Computed values

Formula  Symmetry  Method  Result
VYSi  #129  r²SCAN  volume of the unit cell (6 atoms) 114.1 Å³
ThBa2NaAs3  #9  r2SCAN+rVV10  cell volume V 838.0 Å³; number of atoms in the cell 28; volume per atom 29.93 Å³